formula  space group  theory  energy offset between the first and second valence bands [eV]
rhombohedral SrMgAsBr  No. 166  r2SCAN+rVV10  0.00
monoclinic C₆H₈Cl₃NO  No. 14  r2SCAN+rVV10  0.00
monoclinic Ba₃Ge₂As₄  No. 15  r2SCAN+rVV10  0.07
trigonal KBiSnI₆  No. 149  r2SCAN+rVV10  0.71
delafossite AgAlO2  R-3m  r²SCAN  1.35
rhombohedral ordered Cd₀.₈Zn₀.₂S  No. 160  r²SCAN  0.00
orthorhombic NaSc(SeO₃)₂  No. 62  r²SCAN  0.22
rhombohedral RbTl₂HoBr₆  No. 146  r2SCAN+rVV10  0.15
trigonal TlBiF₆  No. 163  r²SCAN  0.25
monoclinic Ag₃(AsF₆)I₂  No. 12  r2SCAN+rVV10  0.59
rhombohedral SrLa₂SnO₆  No. 146  r²SCAN  0.06
triclinic Na₂Ra₂UO₂S₄  No. 2  r²SCAN  0.05